ScHfGa4 (space group Immm) by DFT (r2SCAN) -> E_hull 66 meV per atom, E_coh 4.12 eV atom⁻¹, N(EF) 0.27 per eV per atom, Sommerfeld parameter γ from the bare DOS at EF 3.84 mJ/(mol K²), density 8.10 g/cm3, DFT+SOC formation energy -0.496 eV atom⁻¹
Cu4AgAu7 intermetallic (space group #2) by DFT (r2SCAN) -> E_hull 38 meV per atom, E_coh 3.55 eV atom⁻¹, N(EF) 0.26 per eV per atom, Sommerfeld parameter γ from the bare DOS at EF 7.3 mJ/(mol K²), density 15.37 g/cm3, DFT+SOC formation energy -0.026 eV atom⁻¹
MnIrCuGa intermetallic (space group #216) by DFT (r2SCAN) -> E_hull 17 meV per atom, E_coh 4.61 eV atom⁻¹, N(EF) 0.31 per eV per atom, Sommerfeld parameter γ from the bare DOS at EF 2.92 mJ/(mol K²), density 11.67 g/cm3, DFT+SOC formation energy -0.326 eV atom⁻¹
NbVGaC (niobium vanadium gallium carbide) (space group #164) by DFT (r2SCAN) -> E_hull 35 meV per atom, E_coh 5.95 eV atom⁻¹, N(EF) 0.57 per eV per atom, Sommerfeld parameter γ from the bare DOS at EF 5.36 mJ/(mol K²), density 7.10 g/cm3
HfMnCo2Ir2Ga2 (space group #115) by DFT (r2SCAN) -> E_hull 0.0 meV per atom, E_coh 5.43 eV atom⁻¹, N(EF) 0.22 per eV per atom, Sommerfeld parameter γ from the bare DOS at EF 4.08 mJ/(mol K²), density 13.14 g/cm3, DFT+SOC formation energy -0.558 eV atom⁻¹
CaAu5Ge2 (space group Immm) by DFT (r2SCAN) -> E_hull 66 meV per atom, E_coh 3.64 eV atom⁻¹, N(EF) 0.29 per eV per atom, Sommerfeld parameter γ from the bare DOS at EF 5.44 mJ/(mol K²), density 12.15 g/cm3, DFT+SOC formation energy -0.276 eV atom⁻¹
TiTaMoCo intermetallic (space group #216) by DFT (r2SCAN) -> E_hull 94 meV per atom, E_coh 5.96 eV atom⁻¹, N(EF) 0.36 per eV per atom, Sommerfeld parameter γ from the bare DOS at EF 3.44 mJ/(mol K²), density 10.68 g/cm3, DFT+SOC formation energy -0.212 eV atom⁻¹
LaCoRuP2 (lanthanum cobalt ruthenium phosphide) (space group #119) by DFT (r2SCAN) -> E_hull 20 meV per atom, E_coh 5.41 eV atom⁻¹, N(EF) 0.37 per eV per atom, Sommerfeld parameter γ from the bare DOS at EF 4.40 mJ/(mol K²), density 7.08 g/cm3